We ran r2SCAN on SrLa8Ir5 [C2/m] and found that its volume is 33.8 Å³/atom.
We ran r²SCAN+rVV10 on CdGeI4 [P2/m, no. 10] and found that its volume is 35.9 Å³/atom.
We ran r2SCAN on CaCoNiAs2 (calcium cobalt nickel arsenide) [I-4m2, no. 119] and found that its volume is 16.3 Å³/atom.
We ran r2SCAN on MgBiS2Cl [C2/m, no. 12] and found that its volume is 23.1 Å³/atom.
We ran rev-vdW-DF2 on AsNS2F6 [C2/m, no. 12] (at 2 GPa) and found that its volume is 14.2 Å³/atom.
We ran r²SCAN+rVV10 on Rb3Ag2CdCl9 (rubidium silver cadmium chloride) [P-3m1, no. 164] and found that its volume is 26.4 Å³/atom.
We ran PBEsol on TaW2Al [Fm-3m] and found that its volume is 15.9 Å³/atom.
When Ag2MgBr4 (silver magnesium bromide) [I-42m, no. 121] is calculated with r²SCAN+rVV10, the volume is 29.9 Å³/atom.